First-principles data

[HSE06 + spin-orbit coupling] LaPS (space group Pnma, orthorhombic), electrons in the conduction band: (S²σ/τ)_max at T = 600 K subject to abs(S) ≥ 100 μV/K = 6.5 ×10¹⁰ W/(m K² s), (S²σ/τ)_max at T = 900 K subject to abs(S) ≥ 100 μV/K = 13 ×10¹⁰ W/(m K² s)
[r2SCAN+rVV10] (GeO₂)₀.₅₅(SiO₂)₀.₄₅ glass (remark: a learned potential made the glass): dens. = 2.956 g/cm3, elastic modulus = 52.345 GPa, mean coordination of the cations = 4.010, mean nearest-neighbour bond distance = 1.692 Å, formation energy = -2.275 eV/atom
[r2SCAN+rVV10] amorphous Al57Ta34Si9 oxide (remark: a learned potential made the glass): dens. = 5.111 g/cm3, elastic modulus = 115.484 GPa, mean coordination of the cations = 4.871, mean nearest-neighbour bond distance = 1.858 Å, formation energy = -3.095 eV/atom
[r2SCAN] BaGe₂F₆(001) surface (space group C2/c, monoclinic), top layer F, then F and F: direction-averaged surface stress (tensile positive) = 0.2 N/m
[r2SCAN + spin-orbit coupling] C6H3CsN2O6 (space group P-1) (remark: The holes are so heavy that they may hop rather than move in bands, which the calculation assumes): intrinsic Seebeck coefficient at 900 K with DOS scattering = -270 uV/K
[HISS] C12Cl8N4S2 (space group C2/m): calculated electronic band gap = 1.54 eV
[r2SCAN] SbPSe (space group P4/nmm, tetragonal) (remark: doubtful: it includes the strain energy of another functional's geometry): formation enthalpy = 0.22 eV/atom
[r2SCAN+rVV10 with HSE06 band edges] P6₃/mmc Hf(101̄1) on top of Pnna BiNbO₄(010) (remark: this method failed a lab check: a barrier's change between two metals on one substrate): barrier height ΦBn = 0.340 eV, barrier height ΦBp = 3.80 eV
[PBEsol] BaSrIrMg (space group R3m, rhombohedral), ε_biax = +1.2% in the (0001) plane: density of states within about 0.2 eV of the Fermi energy = 0.768 states/eV per atom, E_strain = 2.519 meV per atom, average of the two in-plane principal stresses (tension taken as positive) = 0.946 GPa
[r2SCAN+rVV10] Sr₇Ge₅N₄ (space group P2₁/m, monoclinic): formation enthalpy = -0.84 eV/atom
[r2SCAN] CrIr₄CuGa₂ (space group P4/mmm, tetragonal): fractional change in magnetic moment per fractional change in volume = 0.98, bulk modulus (K) = 255 GPa
[r2SCAN shifted to the HSE06 gap] Y3Re2O10 (space group C2/m): principal refractive index at 589 nm (axis inclined 36° to c) = 1.98, n (λ = 589 nm, E at 17° to b) = 2.22, principal refractive index at 589 nm (axis inclined 56° to c) = 3.95